DFT results

DFT-r2SCAN gives interstitial Cl in amorphous HfO2 (mean over sites, Fermi level at the valence band's top, against Cl2 molecules) (remark: the same calculation in HSE06 failed its lab check; a learned potential made the glass) a formation energy of the +1 charge state of 0.64 eV, a formation energy of the 0 charge state of 1.75 eV and a formation energy of the -1 charge state of 2.25 eV.